DFT results

r2SCAN meta-GGA gives La3Mg3Ru2 [P4/mmm] a magnetic moment of 0.00 μB/formula unit.
DFT (PBEsol) predicts that CsRbNiBr5 [Imm2] (remark: another spin order may be lower) has a magnetic moment of 1.00 μB/formula unit.
r2SCAN+rVV10 predicts that MnIn31As31S [R3m] has a magnetic moment of 0.00 μB/formula unit.
r2SCAN+rVV10 gives PbTe2 [Pnnm] a magnetic moment of 0.00 μB/formula unit.
rev-vdW-DF2 predicts that Pb3BiAuS5 [R3m] has a magnetic moment of 0.00 μB/formula unit.
r2SCAN+rVV10 gives CrSe [P42/mmc] a magnetic moment of 4.0 μB/formula unit.
r2SCAN meta-GGA predicts that TlPF6 [R-3] has a magnetic moment of 0.00 μB/formula unit.
r2SCAN+rVV10 predicts that Rb4Cu4Br7Cl4 [P4/mmm] has a magnetic moment of 0.00 μB/formula unit.
r2SCAN meta-GGA gives Co3AlSi5 [C2/c] a magnetic moment of 0.00 μB/formula unit.
DFT (PBEsol) gives Mn4Fe2GeSi [P-4m2] (remark: doubtful) a magnetic moment of 4.05 μB/formula unit.
DFT (PBEsol) gives CeIr2Sn2 [P4/nmm] (remark: other calculations of this phase find no net moment) a magnetic moment of 0.71 μB/formula unit.
r2SCAN meta-GGA predicts that Ba3CdNb2O9 [P-3m1] has a magnetic moment of 0.00 μB/formula unit.
DFT (PBEsol) gives Ba2SrFeS6 [I4/m] (remark: another spin order may be lower) a magnetic moment of 3.76 μB/formula unit.
r2SCAN meta-GGA predicts that Rb2Sr(CO3)2 [R-3m] has a magnetic moment of 0.00 μB/formula unit.
r2SCAN0 gives BOF [I4mm] a magnetic moment of 0.00 μB/formula unit.
HSE06+D3 gives Ga4SnBi2Te [I-42m] a magnetic moment of 0.00 μB/formula unit.
WC predicts that NiPd2Zn [Fm-3m] has a magnetic moment of 0.49 μB/formula unit.
r2SCAN+U predicts that ScCrV2O6 [Ibca] (remark: the magnetic order is undecided) has a magnetic moment of 3.0 μB/formula unit.
r2SCAN meta-GGA predicts that Ca2BeSi3N6 [P1] has a magnetic moment of 0.00 μB/formula unit.
r2SCAN meta-GGA gives V2Ag6C [P-3m1] a magnetic moment of 0.00 μB/formula unit.
r2SCAN+rVV10 predicts that La2BiN [P4/nmm] has a magnetic moment of 0.00 μB/formula unit.
HSE06 hybrid DFT gives LaVO3 [Imma] (remark: other calculations of this phase find no net moment) a magnetic moment of 2.0 μB/formula unit.
rev-vdW-DF2 gives PdXe35 [P-6m2] a magnetic moment of 0.00 μB/formula unit.
r2SCAN+rVV10 predicts that KTl2UTe4 [P2/m] has a magnetic moment of 1.87 μB/formula unit.
HSEsol gives Cs12Hg11SnSb12Se36 [Cm] a magnetic moment of 0.00 μB/formula unit.
r2SCAN+rVV10 predicts that Rb4HgPu3S8 [R-3m] has a magnetic moment of 14.00 μB/formula unit.
r2SCAN+rVV10 gives Y2Sn3Te6 [C2/m] a magnetic moment of 0.00 μB/formula unit.
r2SCAN meta-GGA gives HfIr [Cmcm] a magnetic moment of 0.00 μB/formula unit.
r2SCAN+U predicts that TmCrO3 [Pnma] (remark: 4f moments left out) has a magnetic moment of 0.00 μB/formula unit.
r2SCAN+U gives Magnéli phase V9O17 a magnetic moment of 11.00 μB/formula unit.
r2SCAN+rVV10 gives PdAg2S [Cmcm] a magnetic moment of 0.00 μB/formula unit.
r2SCAN+rVV10 gives PtTi2Te4 [Cm] a magnetic moment of 0.00 μB/formula unit.